Computed values

| Compound | Space group | System | Theory | Maximum p-type thermoelectric figure of merit at 900 K (κ_L scaled from 300 K) |
|---|---|---|---|---|
| Si2TeS | Cc, monoclinic | temperature: 900, bands: hse06, carriers: holes, doping: 19 | derived from AMSET without the carriers' screening of phonons (r2SCAN's bands fitted to HSE06's, with spin-orbit coupling), and from the phonons' Boltzmann equation (r2SCAN+rVV10) | 0.64 |